Simulation summary

rhombohedral BaSeF6 (R-3m), n-type carriers by r2SCAN + spin-orbit coupling → peak relaxation-time-normalized power factor at room temperature 21 ×10¹⁰ W/(m K² s), peak relaxation-time-normalized power factor at 600 K 33 ×10¹⁰ W/(m K² s), peak relaxation-time-normalized power factor at 900 K 36 ×10¹⁰ W/(m K² s)
InAl(BO3)2 (R-3), electrons by r2SCAN + spin-orbit coupling → peak relaxation-time-normalized power factor at room temperature 3.3 ×10¹⁰ W/(m K² s), peak relaxation-time-normalized power factor at 600 K 9.1 ×10¹⁰ W/(m K² s), peak relaxation-time-normalized power factor at 900 K 16 ×10¹⁰ W/(m K² s)
triclinic C14H18CdO12S2 (P-1), holes by r2SCAN + spin-orbit coupling (remark: The holes are so heavy that they may hop rather than move in bands, which the calculation assumes) → peak relaxation-time-normalized power factor at room temperature 4.5 ×10¹⁰ W/(m K² s), peak relaxation-time-normalized power factor at 600 K 5.4 ×10¹⁰ W/(m K² s), peak relaxation-time-normalized power factor at 900 K 4.6 ×10¹⁰ W/(m K² s)
monoclinic Ag2HgGeTeS3 (Cm), n-type carriers by r2SCAN + spin-orbit coupling (remark: The undoped crystal's own electrons and holes change the coefficient by 10 μV/K or more up to 10¹⁸ per cm³ at 600 K and up to 10¹⁹ at 900 K, and the second set's often at heavier doping and lower temperature too. Those values hang on the gap, and on giving electrons and holes the same relaxation time. r2SCAN usually makes a gap too narrow. HSE06 gives these bands a gap of 0.80 eV) → peak thermoelectric power factor per relaxation time at 600 K for a thermopower magnitude of 100 μV/K or more 3.6 ×10¹⁰ W/(m K² s), peak thermoelectric power factor per relaxation time at 900 K for a thermopower magnitude of 100 μV/K or more 10 ×10¹⁰ W/(m K² s)